DFT results

When Y2Co4Ge3P (P4mm) is calculated with r2SCAN, the magnetisation is 0.12 T and the spin polarisation at Fermi level is 23 %.
When LaCm(PO4)2 (I-4m2) is calculated with r²SCAN shifted to the HSE06 gap, the refractive index at long wavelengths is 1.74, the electronic permittivity is 3.03, the refractive index at 589 nm is 1.76, the birefringence at long wavelengths is 0.068, the birefringence at 589 nm is 0.071 and the Abbe number is 71.
We ran HSE06 on Fr₂CrF₅ (P4/mmm, no. 123) and found that its computed least direct gap is 4.96 eV and its computed band gap with spin-orbit coupling is 4.87 eV.
We ran r²SCAN+rVV10 with HSE06 band edges on an Al-on-Zn substitution in CsHoZnTe₃ (Cmcm, no. 63) (defect formation energy minimized over growth conditions) and found that its formation energy with Fermi level in mid gap is 0.16 eV.
We ran r²SCAN+rVV10 with HSE06 band edges on a Mg-on-Li substitution in LiAlTe₂ (I4̄2d, no. 122) and found that its transition level above valence band (+1/-1) is 2.67 eV and its transition level below conduction band (+1/-1) is 0.42 eV.
We ran r2SCAN on HfCu4Al (F-43m) and found that its elastic constant (C11) is 201 GPa, its elastic constant (C12) is 132 GPa and its elastic constant (C44) is 81.7 GPa.
We ran r2SCAN on CaLuNi₂Al₄ (Amm2, no. 38) and found that its interband ε2 (0.5 eV) is 69, its interband ε2 (0.75 eV) is 37, its interband ε2 (1 eV) is 24, its interband ε2 (1.25 eV) is 19, its interband ε2 (1.5 eV) is 19 and its interband ε2 (2 eV) is 17.
When a Ga-on-Se antisite in CaGa₂Se₄ (Fddd, no. 70) (32h site at (0.0, 0.09, 0.25)) is calculated with r²SCAN with HSE06 band edges (remark: further charges may be stable), the zero phonon line (hole capture at charge -1) is 1.58 eV, the relaxation energy (hole capture at charge -1) is 0.43 eV, the mean phonon energy (hole capture at charge -1) is 20 meV, the lower bound on the Huang Rhys factor (hole capture at charge -1) is 21.4, the classical barrier to nonradiative capture (hole capture at charge -1) is 0.77 eV and the emission peak if radiative (hole capture at charge -1) is 1.15 eV.
When SrPd₂As (Pnma, no. 62) is calculated with r2SCAN, the reflectance (450 nm) is 46 %, the reflectance (550 nm) is 42 %, the reflectance (633 nm) is 44 % and the reflectance (650 nm) is 44 %.
We ran r²SCAN + spin-orbit coupling on angelellite (Fe₄O₃(AsO₄)₂) (P1̄, no. 2) and found that its magnetic anisotropy constant is 0.23 MJ/m³.
When Tl2GaVCl6 (P-1) is calculated with r²SCAN+U+rVV10 shifted to the HSE06 gap, the refractive index at long wavelengths is 2.12, the electronic permittivity is 4.49, the refractive index at 589 nm is 2.36, the birefringence at long wavelengths is 0.068, the birefringence at 589 nm is 0.281 and the onset of direct absorption at 1 per μm is 2.13 eV.
When Ir4Zn3In3 (P2/m) is calculated with PBEsol, the bulk modulus is 156 GPa.